First-principles data

We ran r²SCAN with HSE06 band edges on the V$_{\mathrm{P}}$ defect in Ca$_2$P$_2$S$_6$ in P2$_1$/c (in the growth limit that most favours this defect) and found that its defect formation energy ΔH$_D$,q (q = -3, E$_F$ = E$_V$) is 10.25 eV. We ran HSE03 on Ta4W2Ti3 in P-3m1 and found that its density of states N(E) averaged over approximately E$_F$ ± 0.2 eV is 1.197 states/eV per atom. We ran HSE06 hybrid DFT on RbCs$_3$S$_2$ in P$\bar{4}$m2 and found that its calculated band gap is 2.77 eV. We ran isotropic Eliashberg theory in r²SCAN on Pd$_4$SrAs$_2$ in Cmmm and found that its r2SCAN superconducting transition temperature from isotropic Eliashberg theory is 2.6 K. We ran r²SCAN+U on CrCs$_3$F$_7$ in Pbam and found that its Curie temperature (Tc) is 0.45 K, its MFA critical temperature T$_c$ is 0.64 K, its Weiss temperature θ$_W$ is 0.64 K, its magnon bandwidth is 0.32 meV, its spin-wave stiffness coefficient is 0.98 meV Å² and its A$_{ex}$ is 0.00 pJ/m. Experiment gives CuGaS2 (I-42d) a Debye temperature of 356 K (T to 0 K limit). When CuAu-ordered copper thiogallate is calculated with DFT (PBEsol), the Debye temperature from elastic constants is 365.0 K. When BaTaF7 in P2_1/m, #11 is calculated with r2SCAN meta-GGA, the Ba RMS displacement per axis at 298 K is 0.100 angstrom, the Ta RMS displacement per axis at 298 K is 0.091 angstrom and the F RMS displacement per axis at 298 K is 0.147 angstrom. When Nb$_2$Rb$_5$S$_4$Cl$_9$ in Immm is calculated with r²SCAN+rVV10, the effective mass of electrons is 5.40 m₀. When Ga$_2$Rh$_3$Ti in Cmmm is calculated with r2SCAN meta-GGA, the single-crystal elastic constant C44 is 89.3 GPa, the single-crystal elastic constant C55 is 89.2 GPa and the single-crystal elastic constant C66 is 111 GPa. When SnSr$_2$S$_4$ in Ama2 is calculated with r²SCAN+rVV10, the Pugh's ratio B/G is 1.94, the compressional wave velocity is 4.12 km/s, the S-wave velocity V$_S$ is 2.28 km/s, the Debye velocity is 2.54 km/s, the Debye temperature θ$_D$ is 253 K and the glass limit of κ$_{lat}$ is 0.54 W m-1 K-1. When EuIn2As2 in P63/mmc is calculated with HSEsol, the spin contribution to the Eu magnetic moment is 6.91 μ_B. When TbFeC2 in Amm2 is calculated with r2SCAN meta-GGA, the M$_{tot}$ (excl. 4f) is 0.00 μB per formula unit. We ran r²SCAN + SOC on holes in Ca$_3$SrTe$_4$ in Cmmm and found that its maximum power factor divided by relaxation time at room temperature is 5.1 ×10¹⁰ W/(m K² s), its maximum power factor divided by relaxation time at 600 K is 14 ×10¹⁰ W/(m K² s) and its maximum power factor divided by relaxation time at 900 K is 24 ×10¹⁰ W/(m K² s). We ran DFT (PBEsol) on Al3Ni2 in Immm (remark: without LO-TO splitting) and found that its top zone-centre optical mode is 367 cm^-1. We ran r²SCAN with HSE06 band edges on the V$_{\mathrm{Si}}$ defect in HgMgSi$_2$P$_4$ in I$\bar{4}$ (crystallographic site 2d, (x, y, z) = (0, 0.5, 0.75)) (remark: further charges may be stable) and found that its (2+/0) transition level above the valence band is 0.79 eV, its (2+/0) transition level below the conduction band is 1.41 eV, its (0/-) acceptor level above the valence band is 1.64 eV, its (0/-) acceptor level below the conduction band is 0.56 eV, its (-/2-) double acceptor level above the valence band is 1.93 eV and its (-/2-) double acceptor level below the conduction band is 0.27 eV. When CdLi$_2$STe in P3m1 is calculated with HSE06 hybrid DFT, the calculated band gap is 2.41 eV. We ran r2SCAN meta-GGA on Gd2Sc2Tl2O in I4/mmm and found that its Bader volume averaged over Gd sites is 20.5 Å3, its Bader volume averaged over Sc sites is 11.8 Å3, its Bader volume averaged over Tl sites is 40.5 Å3 and its Bader volume averaged over O sites is 13.2 Å3. When In$_2$Na$_2$SeS$_3$ in C2 is calculated with r²SCAN+rVV10, the m$_h$ at 6° to the (100) plane normal is 0.50 m₀, the effective hole mass parallel to b is 1.4 m₀ and the effective mass of holes at 6° to the c-axis is 1.4 m₀. We ran r²SCAN+rVV10 on Os$_2$SrO$_8$ in C2/m and found that its magnetic moment per atom is 0.18 μB/atom. When the Mg$_{\mathrm{Li}}$ defect in octalithium plumbate in R$\bar{3}$ (6c position, (x, y, z) = (0, 0, 0.35), growth chemical potentials minimizing the defect's E$_{form}$) is calculated with r²SCAN with HSE06 band edges (remark: further charges may be stable), the defect formation energy ΔH$_D$,q (q = +1, E$_F$ = E$_V$) is -1.87 eV, the defect formation energy ΔH$_D$,q (q = -1, E$_F$ = E$_V$) is 5.51 eV, the defect formation energy ΔH$_D$,q (q = -2, E$_F$ = E$_V$) is 9.49 eV and the defect formation energy ΔH$_D$,q (q = -3, E$_F$ = E$_V$) is 13.47 eV. When Mo$_4$WV$_4$ in I4/mmm is calculated with r2SCAN meta-GGA, the single-crystal elastic constant C11 is 422 GPa, the single-crystal elastic constant C12 is 156 GPa, the single-crystal elastic constant C13 is 160 GPa, the single-crystal elastic constant C33 is 415 GPa, the single-crystal elastic constant C44 is 56.0 GPa and the single-crystal elastic constant C66 is 56.9 GPa. When the SrF$_2$(111)–K(110) interface is calculated with r²SCAN+rVV10, the metal–substrate distance is 2.68 angstrom. We ran r2SCAN meta-GGA on ThCu4Hg in F-43m and found that its K$_0$ is 126 GPa. When Ti2NbMn in P4/mmm is calculated with r2SCAN meta-GGA, the imaginary part of the interband dielectric function at 3 eV is 25 and the imaginary part of the interband dielectric function at 5 eV is 9.6.